Calculations on LiZnP in F-43m with r²SCANh yield a unit cell volume (Z = 4) of 185.8 Å³.
Calculations on IrP2 in Fdd2, No. 43 with r²SCAN yield a unit cell volume of 2203 Å³, a number of formula units Z of 48 and a volume per atom of 15.30 Å³.
With GGA-PBEsol, we obtain for BaGeF in R-3m a unit cell volume (hexagonal axes, 18 atoms) of 417.7 Å³.
With HSE06, we obtain for CdPt3O6 in Cmmm, No. 65 a unit cell volume of 231.4 Å³ and a number of formula units Z of 2.
With PET-OMAD-S+D3(BJ) (machine-learned potential), we obtain for ordered AgTa0.5Nb0.5O3 in R3, No. 146 a unit cell volume (hexagonal axes) of 352.1 Å³ and a number of atoms in the cell of 30.
With MACE-MPA-0 (machine-learned potential), we obtain for ordered InAl0.5Ga0.5O3 in R3, No. 146 a unit cell volume (hexagonal axes) of 335.5 Å³ and a number of atoms in the cell of 30.
With PET-OMAD-S (machine-learned potential), we obtain for HfTaN2 in P-6m2, No. 187 a unit cell volume (4 atoms) of 43.42 Å³.
With LDA, we obtain for LiHfIrSi in F-43m, No. 216 a unit cell volume (Z = 4) of 222.5 Å³.
With GGA-PBEsol, we obtain for Pd4CuGa in C2/m, No. 12 a unit cell volume of 166.9 Å³ and a number of formula units Z of 2.
Calculations on KCuTe in Cmcm, No. 63 with SevenNet-l3i5 (machine-learned potential) (remark: doubtful: it relaxed to a cell whose proportions differ from the given one's by over 8%) yield a unit cell volume (Z = 4) of 474.8 Å³.
Calculations on RbC in Immm, No. 71 with GGA-PBEsol yield a unit cell volume of 235.1 Å³ and a number of atoms in the cell of 8.
Calculations on Au2GaPb2 in Cmc21, No. 36 with GGA-PBEsol yield a unit cell volume of 497.6 Å³, a number of formula units Z of 4 and a volume per atom of 24.88 Å³.
Calculations on NbCuAg in P63/mmc, No. 194 with vdW-DF yield a unit cell volume (Z = 2) of 98.01 Å³.
With GGA-PBEsol, we obtain for Zr2PtNi in Amm2, No. 38 a unit cell volume (Z = 2) of 140.5 Å³.
Calculations on NaGaBi in C2/m, No. 12 with r²SCAN yield a unit cell volume (12 atoms) of 351.6 Å³ and a volume per atom of 29.30 Å³.
Calculations on Ru2CuAl6 in C2/c, No. 15 with r²SCAN yield a unit cell volume of 591.3 Å³ and a number of atoms in the cell of 36.
Calculations on Li2AgIn in Fm-3m, No. 225 with rVV10 yield a unit cell volume (Z = 4) of 280.8 Å³ and a volume per atom of 17.55 Å³.
Calculations on Li6PbSi in P4/mmm with r²SCAN yield a unit cell volume (Z = 1) of 131.7 Å³ and a volume per atom of 16.46 Å³.
With GGA-PBEsol, we obtain for ordered Sn0.5Ge0.5 in F-43m, No. 216 a unit cell volume of 239.2 Å³ and a number of atoms in the cell of 8.
Calculations on Hf3ZrN4 in C2/m with PET-OMat-S (machine-learned potential) yield a unit cell volume of 188.4 Å³ and a number of atoms in the cell of 16.
Calculations on SrO in P63/mmc, No. 194 with rigid-ion Morse (force field) yield a unit cell volume of 68.66 Å³ and a number of formula units Z of 2.
With r²SCAN, we obtain for Ca3NiTiO6 in R-3c, No. 167 a unit cell volume (hexagonal axes) of 788.1 Å³ and a number of atoms in the cell of 66.
Calculations on Pd2Cd5Ag in Cmmm, No. 65 with r²SCAN yield a unit cell volume (Z = 2) of 290.2 Å³.
Calculations on AgIn in Cmmm, No. 65 with GGA-PBEsol yield a unit cell volume (4 atoms) of 80.15 Å³.